DFT results

Crystal  Symmetry  Case  Functional  Remark  Result
monoclinic AuSiAs  C2, No. 5  -  r²SCAN  -  phonon cutoff frequency 437 cm^-1; highest zone-center longitudinal optical phonon frequency 434 cm^-1; ⟨ωph⟩ 211 cm^-1; Debye temperature from the first moment of the phonon density of states 405 K; largest phonon band gap 87 cm^-1; energy of zero-point lattice vibrations 39.3 meV per atom
hexagonal ZnTi4C3  P63/mmc, No. 194  -  r²SCAN  -  number of electrons in occupied 3d states per Ti atom 2.8; barycentre of the filled part of the Ti 3d band referenced to the Fermi energy -2.68 eV; number of electrons in occupied 3d states per Zn atom 10; barycentre of the filled part of the Zn 3d band referenced to the Fermi energy -6.79 eV; number of electrons in occupied 2p states per C atom 3.4; barycentre of the filled part of the C 2p band referenced to the Fermi energy -3.27 eV
monoclinic AgYTeSe  P21, No. 4  -  r2SCAN+rVV10  -  rms atomic displacement of silver per Cartesian direction at 0 K 0.053 angstrom; rms atomic displacement of yttrium per Cartesian direction at 0 K 0.043 angstrom; rms atomic displacement of tellurium per Cartesian direction at 0 K 0.040 angstrom; rms atomic displacement of selenium per Cartesian direction at 0 K 0.045 angstrom
monoclinic Zn2NpO10P2  C2/m, No. 12  -  r²SCAN  -  magnetic polarization J 0.061 T
trigonal plutonium(III) oxysulfide (Pu2O2S)  P-3m1, No. 164  -  r2SCAN shifted to the HSE06 gap  -  n(0) 2.57; high-frequency dielectric constant 6.60; refractive index at a wavelength of 589 nm 3.05; Δn(λ → ∞) 0.213; birefringence at 589 nm 0.752; direct optical absorption onset E_onset at 1 μm⁻¹ 2.28 eV
monoclinic UPb2Ag2S6  C2/m, No. 12  -  HSE  -  calculated Eg (direct) 1.74 eV; calculated fundamental gap including spin–orbit effects 1.44 eV; calculated SOC-corrected minimum direct gap 1.47 eV
calcium titanate-type magnesium aluminate  -  -  r²SCAN  -  square root of the a-axis mean-square displacement of Mg at 298 K 0.063 angstrom; rms displacement of Mg along the b axis at 298 K 0.067 angstrom; 298 K rms displacement ⟨u_c²⟩^(1/2) of magnesium atoms 0.098 angstrom; square root of the a-axis mean-square displacement of Al at 298 K 0.058 angstrom; rms displacement of Al along the b axis at 298 K 0.055 angstrom; 298 K rms displacement ⟨u_c²⟩^(1/2) of aluminum atoms 0.056 angstrom
Y(NO3)3  P21/c  holes  HSE06 with spin–orbit coupling  The holes are so heavy that they may hop rather than move in bands, which the calculation assumes  thermopower at 300 K for a doping level of 1e+18 cm⁻³ 763 μV/K; thermopower at 300 K for a doping level of 1e+19 cm⁻³ 565 μV/K; thermopower at 300 K for a doping level of 1e+20 cm⁻³ 366 μV/K; thermopower at 300 K for a doping level of 1e+21 cm⁻³ 164 μV/K
orthorhombic Nb2CN  Cmc21, No. 36  -  PBEsol+DMFT  -  largest long-lived d-shell local moment in the paramagnetic state 0.089 μ_B; maximum equal-time d-shell moment 1.628 μ_B; effective mass enhancement 1.084
rhombohedral W3CeRb2O12  R-3m, No. 166  -  HSE  -  calculated Eg (direct) 3.33 eV; calculated fundamental gap including spin–orbit effects 3.25 eV; calculated SOC-corrected minimum direct gap 3.25 eV
triclinic SnAu2K2S4  P-1, No. 2  N_S, site 2i at 0.28 0.41 0.78  r2SCAN+rVV10 with HSE06 band edges  -  (+/0) charge transition level above the VBM 0.27 eV; (+/0) charge transition level below the CBM 2.39 eV; (0/-) charge transition level above the VBM 1.51 eV; (0/-) charge transition level below the CBM 1.16 eV
monoclinic FeMnBaF7  C2/c, No. 15  -  r2SCAN+U  -  K0 68 GPa